Calculated properties

B2 Si1 Ta1 W4 [I4/mcm] / DFT-PBE / unit-cell volume (32 atoms): 417.0 Å³
C1 N4 Rb4 Si1 [C2/m] / DFT (r2SCAN) / volume of the unit cell (20 atoms): 458.0 Å³
Mg2 Pb2 S3 Se1 [R3m] / SOGGA / unit cell volume (hexagonal axes): 676.1 Å³ / number of formula units Z: 3 / volume per atom: 28.17 Å³
zinc cyanamide (ZnCN<sub>2</sub>) [I-42d] / hybrid DFT (HSE06) / unit cell volume (32 atoms): 429.9 Å³ / volume per atom: 13.43 Å³
CoRhIn2O8 [P-1] / MACE-MPA-0 (machine-learned potential) / unit cell volume (Z = 1): 140.0 Å³ / volume per atom: 11.67 Å³
Ca1 Ge2 O7 Zr1 [C2] / MACE-MPA-0 (machine-learned potential) / volume of the unit cell: 306.2 Å³ / number of atoms in the cell: 22
Ba1 O5 Sr2 V1 [I4/mcm] / PBE+U / volume of the conventional unit cell (Z = 4): 583.9 Å³
Cu2 Hf3 Pt1 [P4/mmm] / DFT (r2SCAN) / unit-cell volume: 103.0 Å³ / number of formula units Z: 1
Ba1 In1 P1 [Pnma] / r2SCAN+rVV10 / unit cell volume: 359.2 Å³ / number of formula units Z: 4 / volume per atom: 29.93 Å³
Ca2PtSe [P4/mmm] / DFT (r2SCAN) / unit cell volume (Z = 1): 102.0 Å³
NdNiPdAl3 [P63/mmc] / SevenNet-0 (machine-learned potential) / cell volume: 210.4 Å³ / number of atoms in the cell: 12
HfTi3Ge2 [P-3m1] / SevenNet-l3i5 (machine-learned potential) / unit cell volume (12 atoms): 202.8 Å³
Au1 Mg1 Pt4 [P-6] / DFT-PBEsol / unit cell volume: 92.61 Å³ / number of atoms in the cell: 6
hexagonal lanthanum chloride / DFT-PBE / volume of the conventional unit cell: 219.4 Å³ / number of formula units Z: 2 / volume per atom: 27.43 Å³
NaBO2 [R-3c] / revPBE / conventional cell volume (hexagonal axes): 871.9 Å³ / number of atoms in the cell: 72
copper tungsten selenide (Cu<sub>2</sub>WSe<sub>4</sub>) [P-42m] / rev-vdW-DF2 / unit-cell volume (7 atoms): 167.3 Å³